{"compound": "orthorhombic Sr₄Pd₅P₅ (010)", "space_group": "Cmcm", "system": "Pd-terminated, with P beneath", "method": "r²SCAN", "work function [eV]": 3.44}
{"compound": "Y2ZrP3", "space_group": "I4/mmm", "system": "(100) surface, 3.9 Å film", "method": "r²SCAN", "work function [eV]": 3.24}
{"compound": "tetragonal Fe₂Rh₄ZnGa (001)", "space_group": "P4/mmm", "system": "terminated by a half-occupied layer of FeZn, with 2 Rh beneath", "method": "r²SCAN", "work function [eV]": 4.24}
{"compound": "orthorhombic Gd₂Ir₃Al₉ (001)", "space_group": "Cmcm", "system": "Gd₂Al₃-terminated, with 2 Al beneath", "method": "r²SCAN", "work function [eV]": 3.73}
{"compound": "hexagonal V₄GaAlN₂ (0001)", "space_group": "P6̄m2", "system": "Ga-terminated, with V beneath", "method": "r²SCAN", "work function [eV]": 4.61}
{"compound": "Sc2SbS", "space_group": "R-3m", "system": "(10-14) surface", "method": "r²SCAN+rVV10", "work function [eV]": 3.61}
{"compound": "orthorhombic Nb₆O (013)", "space_group": "Fddd", "method": "r²SCAN", "work function [eV]": 4.14}
{"compound": "ScCo6Ge4", "space_group": "P-6m2", "system": "(10-11) surface, ending in Sc over Co and Ge", "method": "r²SCAN", "work function [eV]": 3.83}
{"compound": "Pd3Si2", "space_group": "P21/m", "system": "(10-1) surface", "method": "r²SCAN", "work function [eV]": 4.80}
{"compound": "NpAsTe", "space_group": "P4/nmm", "system": "(100) surface, 8.1 Å film", "method": "PBEsol", "work function [eV]": 4.00}
{"compound": "monoclinic Y₂PdGa (101̄)", "space_group": "P2₁/m", "method": "r²SCAN", "work function [eV]": 3.21}
{"compound": "rhombohedral Au₃In₃Sn (101̄1)", "space_group": "R3̄", "system": "13.1 Å thick layer", "method": "r²SCAN", "work function [eV]": 4.24}
{"compound": "tetragonal EuRu₂Ge₂ (101)", "space_group": "I4/mmm", "system": "Eu-terminated, with Ru beneath", "method": "r²SCAN", "work function [eV]": 2.69}
{"compound": "tetragonal Zr₂InAl (110)", "space_group": "P4/mmm", "system": "6.5 Å thick layer", "method": "TASK", "remark": "doubtful: the run may have ended in a false, metastable or unconverged electronic or spin state", "work function [eV]": 3.45}
{"compound": "orthorhombic Hf₂Co₃Si₄ (100)", "space_group": "Pbcn", "system": "Si-terminated, with Hf beneath", "method": "r²SCAN", "work function [eV]": 4.28}
{"compound": "Co3Al3Si4", "space_group": "Im-3m", "system": "(321) surface, no spin", "method": "r²SCAN", "work function [eV]": 4.54}
{"compound": "Pd6PbSn", "space_group": "P4/mmm", "system": "(112) surface", "method": "r²SCAN", "work function [eV]": 4.61}
{"compound": "tetragonal Zr₉CoPd₈CuPb₉ (100)", "space_group": "I4̄m2", "method": "r²SCAN", "work function [eV]": 4.15}
{"compound": "B2 AgCd (110)", "system": "7.0 Å thick layer", "method": "PBEsol", "remark": "doubtful: the cells may differ in a second way, such as a distortion that only some of them made, so their differences needn't come from the stated change", "work function [eV]": 4.43}
{"compound": "La3Y2ScTe6", "space_group": "C2/m", "system": "(11-2) surface, ending in La3Y2ScTe6 over La3Y2ScTe6", "method": "r²SCAN+rVV10", "work function [eV]": 3.16}
{"compound": "IrSnSe4", "space_group": "C2/m", "system": "sheet, 1 layer", "method": "HSE06+D3(BJ)", "work function [eV]": 6.18}
{"compound": "NiB4", "space_group": "R-3m", "system": "(11-20) surface, 10.1 Å film", "method": "LDA", "work function [eV]": 5.42}
{"compound": "cubic CuSn₂ (111)", "space_group": "Fm3̄m", "system": "14.8 Å thick layer", "method": "HSE06", "work function [eV]": 4.18}
{"compound": "tetragonal LaMnNiGe₂ (101)", "space_group": "I4̄m2", "system": "Mn-terminated, with Ge beneath", "method": "r²SCAN", "work function [eV]": 4.06}